Computed values

LaRu2Ga3 in P6/mmm was studied in r2SCAN, where its mean Bader effective charge QB of La equals 1.37 e, its mean Bader effective charge QB of Ru equals -0.74 e and its mean Bader effective charge QB of Ga equals 0.04 e.
Within r2SCAN, the C1 Th2(10-17) surface in R-3m is found to have an electron work function of 2.81 eV.
TiC(100)/rhombohedral InSe(0001) was studied in r2SCAN+rVV10, where its d_min (film–substrate) equals 3.15 Å and its interface dipole (ID) equals 0.00 eV.
Ba1 O6 W1 Zr1 in P-31c (at a temperature of 300 K) was studied in r2SCAN, where its 50% thermal conductivity accumulation frequency equals 49 cm⁻¹ and its 90% thermal conductivity accumulation frequency equals 172 cm⁻¹.
Within r2SCAN+rVV10, the (0001) surface of La4Pt3Te in P63/mmc is found to have a surface energy σ of 1.04 J/m2.
Within PBEsol+D3, B1 Cd2 Cl2 Cs1 O3 in R32 is found to have an atomic volume of 25.3 Å³/atom.
Within r2SCAN+rVV10, Ag1 C2 N3 in P3121 is found to have an EFG Vzz (Ag) of -22.8 ×10²¹ V/m², an asymmetry parameter of the electric field gradient at Ag of 0.17, an EFG Vzz (C) of -2.61 ×10²¹ V/m² and an asymmetry parameter of the electric field gradient at C of 0.19.
Ce1 Hg1 O1 Sb1 in P4/nmm was studied in r2SCAN, where its basal-plane hole effective mass equals 1.1 m_0 and its hole effective mass along c equals 3.6 m_0.
SiGe(110)/Sr2B2O5(001) was studied in r2SCAN+rVV10, where its work of separation per unit area equals 1.16 J/m2, its d_min (film–substrate) equals 1.84 Å and its interface dipole (ID) equals 4.19 eV.
Within r2SCAN, Ge1 Ru1 Y2 in Amm2 is found to have an imaginary dielectric function ε2 (interband only) at 3 eV of 14 and an imaginary dielectric function ε2 (interband only) at 5 eV of 6.2.
Within DD-RSH-CAM, the point defect Zr_i in lakargiite (CaZrO3) (remark: further charges may be stable) is found to have a (4+/2+) thermodynamic transition level above the valence band edge of 5.36 eV, a (4+/2+) thermodynamic transition level below the conduction band edge of 1.67 eV, a (2+/+) thermodynamic transition level above the valence band edge of 5.51 eV, a (2+/+) thermodynamic transition level below the conduction band edge of 1.51 eV, a (+/0) thermodynamic transition level above the valence band edge of 6.27 eV and a (+/0) thermodynamic transition level below the conduction band edge of 0.75 eV.
Ba3 P2 Se8 in P-3m1 was studied in HSE06, where its computed band gap equals 1.48 eV.
Within r2SCAN, rock-salt InN in Fm-3m (+1.5% uniaxial strain along [110]) is found to have a lowest Γ-point phonon frequency excluding acoustic modes (imaginary reported as negative) of 255.2 cm⁻¹.
Mo3 Rh5 in Amm2 was studied in r2SCAN, where its Mo 4d projected DOS at the Fermi level (states/eV per Mo atom) equals 0.87 and its Rh 4d projected DOS at the Fermi level (states/eV per Rh atom) equals 0.68.
Within r2SCAN+rVV10 with HSE06 band edges, BaWO4(001) on top of InGaAs2(001) [zincblende (100)] is found to have a valence band offset (film relative to the substrate) of -4.37 eV and a conduction band offset (film relative to the substrate) of 1.28 eV.
Within r2SCAN, F6 Ti1 Tl2 in P-3m1 is found to have a high-frequency dielectric constant ε∞ of 3.11, a phonon contribution to the static permittivity of 20.8, a n of 1.76, an optical anisotropy Δn of 0.050, a normal-incidence reflectivity from ε∞ of 0.076 and an electronic dipole polarizability of 14.3 Å³ per formula unit.
Within PBEsol, Bi1 La3 Se2 in P-3m1 ((0001) in-plane biaxial strain of +1.5%) is found to have an atomic volume of 30.1 Å³/atom.
Within r2SCAN, N4 Ta1 W3 in Amm2 is found to have a mean density of states in a window of roughly ±0.2 eV centred on EF of 0.441 states/eV per atom.
Bi2 Cs3 P3 S12 in P21/c was studied in r2SCAN + spin-orbit coupling, where its VB spin splitting equals 0.00 meV, its valence-band spin-splitting coefficient α equals 0.00 eV Å, its conduction-band spin splitting equals 0.00 meV and its spin-splitting strength α in the conduction band equals 0.00 eV Å.
Within r2SCAN, ordered Sc2Te0.25Se0.75 in I4mm (constrained to the Sc8TeS3 lattice) is found to have a mean density of states in a window of roughly ±0.4 eV centred on EF of 0.720 states/eV per atom.
Al3 B1 In1 Sb5 in R3m was studied in HSE06, where its mean density of states in a window of roughly ±0.2 eV centred on EF equals 0.020 states/eV per atom.
Within r2SCAN+rVV10 with HSE06 band edges, W on Cd's site in zinc-blende CdTe in F-43m is found to have a full width at half maximum of the emission band at room temperature for electron capture at charge +2 of 0.25 eV.
Mn at infinite dilution in C5 Ca4 Ni3 in C2/m was studied in r2SCAN (remark: it replaces Ni; with a chemical potential of -0.28 eV for the replaced atom), where its ΔH_sol (elemental solute reference) equals 0.13 eV.
The (001) surface of KNaRu2O6 in C2/c (3.4 Å film) was studied in r2SCAN (remark: not the ground state), where its maximum atom-resolved spin moment equals 0.473 Bohr magnetons.